vanadium ditelluride (VTe2) (space group No. 164) by r2SCAN+rVV10 (remark: other calculations of this phase find no net moment) → net moment per formula unit 1.31 μB
Ba3ScMn2O9 (space group P-3m1) by HSE06 → net magnetic moment per f.u. 1.00 μB
Ag2CuTaS4 (space group P-42m) by r²SCAN → total spin moment per formula unit 0.00 μB
AlCo2CrY2 (space group No. 12) by PBEsol+SOC (remark: another spin order may be lower) → total spin moment 2.12 μB per formula unit
MgLu (space group No. 227) by r²SCAN → net magnetic moment per f.u. 0.00 μB
GaNi12Fe3 (space group No. 123) by r²SCAN → magnetic moment per formula unit 16.99 μB
UNi6Ge4 (space group P-6m2) by r²SCAN → total spin moment per formula unit 3.50 μB
cubic Laves phase Ir2Gd by vdW-DF2 → magnetic moment per formula unit 7.01 μB